Within r2SCAN, CoNi2 (Cmcm) is found to have a net spin moment of 1.12 μB per atom.